First-principles data

Within PBEsol+DMFT, Co2CuAl3 (P4/mmm) is found to have an electronic heat capacity coefficient γ of 7.338 mJ/(mol K²).